Simulation summary

| compound | symmetry | system | theory | remark | calculated band gap [eV] | experiment |
|---|---|---|---|---|---|---|
| PbSn2GeTe4 | P2/m, #10 | - | r2SCAN+rVV10 | - | 0.1 | - |
| NaGa3Te5 | R32, #155 | - | r2SCAN+rVV10 | - | 1.5 | - |
| CaCrOsP2 | I-4m2, #119 | - | HSE06 | - | 0.0 | - |
| AuSbOSe | P21 | - | HSE06 | - | 2.3 | - |
| CuHfTaTe5 | P2_1/m, #11 | - | r2SCAN+rVV10 | - | 0.0 | - |
| hcp Au | P63/mmc | - | MS2 | - | 0.0 | Au (Fm-3m): band gap 0 eV (a metal, no gap) |
| BaYPd2Ga2 | P-3m1 | (11-20) surface, 4.5 Å film | HSE06 | - | 0.0 | - |
| LiAc3Ti2O9 | P-3m1, #164 | - | HSE06 | - | 4.5 | - |
| HfSn3S4Se4 | Cm, #8 | freestanding sheet, 2 layers | LDA | - | 0.3 | - |
| MnPaGe2O8 | I-4m2, #119 | - | r2SCAN+U | - | 0.0 | - |
| NH4Ga3F9 | P6_3mc, #186 | - | PBEsol | - | 0.0 | - |
| SiSn | P-6m2, #187 | at 1.5 GPa | SCAN0 | - | 1.4 | - |
| NbVCo2Ge2 | Pm | - | HSE06 | - | 1.5 | - |
| CaLa3Mn4O10 | Pc, #7 | - | HSE06 | - | 1.8 | - |
| K3Pu3SbS8 | R-3m, #166 | - | r2SCAN+rVV10 | - | 0.0 | - |
| tetragonal platinous sulfide | - | - | r2SCANh | - | 1.5 | band gap 0.64 eV (thermal gap) |
| Cu2InAlS4 | I-42m, #121 | -3% uniaxial strain along [001] | HISS | - | 2.4 | - |
| Sr4Bi6O19 | I23, #197 | - | HSE06 | - | 1.5 | - |
| BiCuTiO4 | Pc | - | r2SCAN+rVV10 | - | 1.1 | - |
| MgZnS2 | P3m1, #156 | at 8 GPa | B3LYP | - | 4.4 | - |
| Er2S3 (dierbium trisulfide) | Pnma, #62 | - | HSE06 | 4f levels left out | 1.4 | Er2S3 (monoclinic, P21/m): band gap 2.58 eV (single crystal) |
| ThTeS | P4/nmm | - | r2SCAN | - | 0.6 | - |
| Y4In3Al(AsO4)8 | I-42m, #121 | - | B3LYP | - | 4.6 | - |
| CrPt3 | I4/mmm, #139 | - | PBEsol | - | 0.0 | - |